First-principles data

crystal & space group & case & theory & remark & result \\
\hline
Zn$_{3}$InO$_{4}$ & #121 & - & DFT (r2SCAN) & - & net spin moment 0.00 Bohr magnetons per atom \\
La$_{2}$AuGaAl$_{6}$ & #99 & - & DFT (r2SCAN) & - & formation energy -0.60 eV/atom \\
a-Si$_{0.64}$Mg$_{0.29}$Al$_{0.07}$O$_{x}$ & - & - & r2SCAN+rVV10 & a learned potential made the glass & mean Z*_Al 2.66 e; mean Z*_Mg 2.02 e; mean Z*_O -1.67 e; mean Z*_Si 3.15 e \\
ScMgCo4B4 & Cmmm & (010) surface, no spin & DFT (r2SCAN) & - & specific surface energy 2.02 J/m2 \\
VMoO$_{2}$ & #7 & - & r2SCAN+U & - & Pugh's ductility index (B/G) 2.31; v$_{l}$ 6.40 km s⁻¹; transverse wave speed c$_{T}$ 3.36 km s⁻¹; average speed of sound 3.75 km s⁻¹; Debye temperature θ$_{D}$ 480 K; κ$_{L}$,min 1.3 W m-1 K-1 \\
Ca5P8 & C2/m & - & DFT (r2SCAN) & - & static relative permittivity 15.7 \\
RbTlW2O8 & P-3m1 & - & DFT (r2SCAN) & - & basal-plane hole effective mass 4.2 m_0; hole mass parallel to the c-axis 5.1 m_0 \\
ZnIn$_{2}$SiSb$_{4}$ & #121 & - & HSE06+D3 & - & calculated smallest direct gap 0.99 eV; calculated band gap with SOC 0.75 eV; crystal density 5.66 g/cm3; signed distance to the hull of all other phases (positive above) 52 meV per atom \\